{"formula": "Ag2BeSiTe4", "sg": "I-4", "xc": "r2SCAN", "unit cell volume (16 atoms) [Å³]": 449.4}
{"formula": "Al5 B1 Hf3", "sg": "R32, no. 155", "xc": "OFR2", "cell volume (hexagonal axes, 27 atoms) [Å³]": 434.0}